Compound & Space group & System & Functional & Remark & Result & experimental value \\
\hline
Ag$_2$GeTeO$_6$ & R3 & - & r2SCAN meta-GGA & - & calculated min. direct gap 0.85 eV; calculated band gap with SOC 0.80 eV & - \\
In$_4$Cu & I4/mmm & - & r2SCAN meta-GGA & - & CIELAB lightness L* 94; CIELAB a* (+ red, − green) -1; CIELAB b* 0.00; CIELAB chroma C* 1 & - \\
Cu$_5$Sc$_6$ & Immm & - & r2SCAN meta-GGA & - & R at λ = 450 nm 33 %; R at λ = 550 nm 41 %; R at λ = 633 nm 50 %; R at λ = 650 nm 51 % & - \\
Co$_5$Si$_3$ & P6$_3$/mcm & - & r2SCAN meta-GGA & - & imaginary part of the dielectric constant at a wavelength of 633 nm 20 & - \\
Sn$_2$O$_3$ & C2/m & electron carriers & r²SCAN+SOC & - & maximum power factor divided by relaxation time at 300 K 7.6 ×10¹⁰ W/(m K² s); maximum power factor divided by relaxation time at 600 K 22 ×10¹⁰ W/(m K² s); maximum power factor divided by relaxation time at 900 K 39 ×10¹⁰ W/(m K² s) & - \\
SnMgLaCa & F-43m & - & r2SCAN meta-GGA & - & average Bader volume of Ca 16.0 Å^3; average Bader volume of La 28.8 Å^3; average Bader volume of Mg 26.7 Å^3; average Bader volume of Sn 46.7 Å^3 & - \\
a-SiC$_{0.167}$N$_{0.115}$ (mass density 2.483 g cm⁻³) & - & - & r²SCAN+rVV10 & a learned potential made the glass & Cahill-Pohl minimum thermal conductivity at 300 K 1.2 W/m-K; high-temperature minimum thermal conductivity (Cahill model) 1.5 W/m-K; speed of sound (longitudinal) 8.20 km/s; transverse sound velocity 4.93 km/s & - \\
AuCuRb$_4$As$_2$ & C2/m & - & r²SCAN+rVV10 & - & magnitude of e²qQ/h at the Cu site 45.9 MHz; highest zero-field quadrupole resonance frequency of the Cu nuclei 23.0 MHz; main component V$_{zz}$ of the EFG tensor at As 8.81 ×10²¹ V/m²; electric field gradient asymmetry η at the arsenic nucleus 0.27; magnitude of e²qQ/h at the As site 66.3 MHz; highest zero-field quadrupole resonance frequency of the As nuclei 33.5 MHz & - \\
Sb(BO3)(TeO3) & P-1 & - & r²SCAN+rVV10 & - & ΔH$_f$ -1.65 eV/atom & - \\
In$_2$BaBr$_6$ & R3 & - & r²SCAN+rVV10 shifted to the HSE06 gap & - & refractive index perpendicular to the c axis at 589 nm 2.14; index of refraction for c-polarized light (589 nm) 2.13 & - \\
Ba3CrZr2O9 & C2/m & - & r²SCAN+U & - & electron density-of-states effective mass 2.6 m_e; N$_c$ at 300 K 1e+20 cm^-3; energy of the next same-spin conduction band above the lowest conduction band 1.43 eV; m$_h$ 5.5 m_e; density-of-states mass m$_d$* for holes 5.0 m_e; valence-band effective DOS at 300 K 2.8e+20 cm^-3 & - \\
SrAl12O19 & P63/mmc & - & HSE06 hybrid DFT & - & calculated band gap 6.57 eV & band gap = 7.6 eV (magnetoplumbite, approximate) \\